Computed values

BaSrMgH6 (P3m1) was studied in PET-OMAD-S+D3(BJ) (machine-learned potential), where its cell volume equals 108.8 Å³ and its number of formula units Z equals 1.
NaLi₂TaSe₄ (P4̄2m) was studied in r2SCAN+rVV10, where its cell volume equals 270.7 Å³ and its number of formula units Z equals 1.
LaIrSi3 (I4mm) was studied in MACE-MPA-0 (machine-learned potential), where its cell volume (Z = 2) equals 183.2 Å³ and its volume per atom equals 18.32 Å³.
Na₂CuAl₃Si₃ (Imm2) was studied in r2SCAN, where its cell volume (Z = 2) equals 334.8 Å³.
KAsO₃ (Pbcn) was studied in r2SCAN, where its cell volume (40 atoms) equals 641.6 Å³ and its volume per atom equals 16.04 Å³.
Within rVV10, ordered In₂S₁.₅Te₁.₅ (C2/m) is found to have a cell volume of 573.9 Å³ and a number of atoms in the cell of 20.
Within PBEsol, Ta₁₂CoRh₃ (Fm3̄) is found to have a cell volume of 1055 Å³ and a number of formula units Z of 4.
Within PET-OMat-S+D3(BJ) (machine-learned potential), tetragonal LaOBiS₂ is found to have a cell volume (10 atoms) of 224.1 Å³.
YRhNiIn (Imm2) was studied in HSE06 (remark: doubtful: it relaxed to a cell whose proportions differ from the given one's by over 8%), where its cell volume (8 atoms) equals 140.3 Å³ and its volume per atom equals 17.53 Å³.
Ta₂Ni₇ (C2/m) was studied in r2SCAN, where its cell volume equals 213.3 Å³ and its number of atoms in the cell equals 18.
delafossite LaCuO₂ (R3̄m) was studied in PBEsol, where its cell volume (hexagonal axes, 12 atoms) equals 213.5 Å³.
anatase (TiO₂) was studied in PET-MAD-S 1.6 (machine-learned potential), where its cell volume (Z = 4) equals 136.0 Å³.
Co₂NbSi₂ (I4/mmm) was studied in AM05, where its cell volume (10 atoms) equals 124.6 Å³ and its volume per atom equals 12.46 Å³.
Within PET-MAD-S 1.6+D3(BJ) (machine-learned potential), BAl₂P₂As (P3m1) is found to have a cell volume (Z = 1) of 108.7 Å³.
CoCrO₄ (I4̄) was studied in r2SCAN+U, where its cell volume (12 atoms) equals 240.5 Å³.
Within PBEsol, InGa5PAs5 (Cm) is found to have a cell volume of 554.6 Å³, a number of formula units Z of 2 and a volume per atom of 23.11 Å³.